DFT results

According to WC, ZrAuLi2 intermetallic (Pmm2, no. 25) has a unit cell volume (Z = 1) of 72.09 Å³.
At the HSE06 level, the gallium lead telluride Ga2PbTe4 (C2/m, no. 12) shows a unit cell volume of 489.6 Å³ and a number of formula units Z of 2.
According to SCAN, cubic dicalcium silicide has a unit cell volume (12 atoms) of 365.6 Å³.
At the r²SCAN level, the niobium molybdenum carbide Nb5MoC6 (Cmcm, no. 63) shows a unit cell volume of 529.9 Å³, a number of atoms in the cell of 48 and a volume per atom of 11.04 Å³.
At the MACE-MPA-0+D3(BJ) (machine-learned potential) level, Ca3ZnTa4N4O8 (P-42m) shows a unit cell volume of 243.6 Å³ and a number of formula units Z of 1.
According to PBEsol, AgAu2 intermetallic (Cmmm, no. 65) has a unit cell volume (Z = 2) of 103.6 Å³ and a volume per atom of 17.26 Å³.
At the PBE level, LaCrGa4 intermetallic (Pmma, no. 51) shows a unit cell volume (Z = 2) of 232.3 Å³.
At the r²SCAN level, LiBaH3 (Pm-3m) shows a unit cell volume of 64.85 Å³ and a number of atoms in the cell of 5.
At the optPBE-vdW level, ZrScRh10 intermetallic (C2/m, no. 12) shows a unit cell volume of 361.5 Å³, a number of atoms in the cell of 24 and a volume per atom of 15.06 Å³.
At the r2SCAN+D3(BJ) level, selenium (C2/m, no. 12) shows a unit cell volume of 134.5 Å³, a number of atoms in the cell of 6 and a volume per atom of 22.41 Å³.
According to r²SCAN, the calcium lutetium silicide Ca3LuSi6 (Amm2, no. 38) has a unit cell volume of 416.0 Å³ and a number of formula units Z of 2.
According to GFN1-xTB (tight binding), zinc-blende GaP (F-43m) has a unit cell volume (8 atoms) of 180.3 Å³.
At the r²SCAN level, Pd5In (P4/mmm) shows a unit cell volume of 94.60 Å³ and a number of atoms in the cell of 6.
At the r2SCAN+rVV10 level, C6H4SBr2 (P2_1/c, no. 14) shows a unit cell volume of 744.1 Å³, a number of atoms in the cell of 52 and a volume per atom of 14.31 Å³.
At the r²SCAN level, the strontium hafnium titanium oxide Sr2HfTiO6 (P2_1/c, no. 14) shows a unit cell volume of 255.8 Å³, a number of formula units Z of 2 and a volume per atom of 12.79 Å³.
According to PBEsol, HfVTiN3 (P3m1) has a unit cell volume of 58.39 Å³ and a number of atoms in the cell of 6.
At the PBEsol level, ordered Hf0.5Zr0.5C (R-3m, no. 166) shows a unit cell volume (hexagonal axes, 12 atoms) of 149.8 Å³.
According to PBE, IrPtCuAl3 (P4mm) has a unit cell volume of 83.72 Å³ and a number of formula units Z of 1.
According to r²SCAN, PbZn2SiP4 (I-4, no. 82) has a unit cell volume of 340.3 Å³, a number of atoms in the cell of 16 and a volume per atom of 21.27 Å³.
According to r²SCAN, CaGe3 (I4/mmm) has a unit cell volume (32 atoms) of 665.0 Å³.
According to MACE-MPA-0 (machine-learned potential), YGe2TaO8 (I-4m2, no. 119) has a unit cell volume of 295.1 Å³ and a number of formula units Z of 2.
According to optB88-vdW, BiSbSeTe2 (R3m, no. 160) has a unit cell volume (hexagonal axes) of 490.1 Å³ and a number of formula units Z of 3.
At the MACE-MPA-0 (machine-learned potential) level, Nb2TiHfSr4O12 (I4/mmm, no. 139) shows a unit cell volume (40 atoms) of 536.8 Å³.
At the PBEsol level, Ti2Ag4K3CsTe8 (Amm2, no. 38) shows a unit cell volume of 1164 Å³, a number of atoms in the cell of 36 and a volume per atom of 32.32 Å³.
At the r²SCAN level, CrNiRh intermetallic (Pmma, no. 51) shows a unit cell volume (Z = 4) of 150.2 Å³ and a volume per atom of 12.52 Å³.
According to r2SCAN+D4, cadmium diarsenide (I4_122, no. 98) has a unit cell volume of 300.0 Å³ and a number of formula units Z of 4.
At the PBEsol level, BST50 (R3m, no. 160) shows a unit cell volume (hexagonal axes) of 367.4 Å³ and a number of atoms in the cell of 30.
According to PBEsol, HfTi2CN2 (P3m1, no. 156) has a unit cell volume (6 atoms) of 61.60 Å³.
At the OFR2 level, sodium gallate (I-42d, no. 122) shows a unit cell volume of 204.0 Å³ and a number of atoms in the cell of 16.
At the PET-MAD-S 1.6+D3(BJ) (machine-learned potential) level, Hf4ZrSSe9 (Cm) shows a unit cell volume of 748.0 Å³, a number of atoms in the cell of 30 and a volume per atom of 24.93 Å³.
According to PBEsol, BaRhIrAl2 intermetallic (I-4m2, no. 119) has a unit cell volume of 201.5 Å³ and a number of atoms in the cell of 10.
According to r²SCAN, the copper zinc arsenide CuZnAs (P-3m1, no. 164) has a unit cell volume (Z = 2) of 101.5 Å³.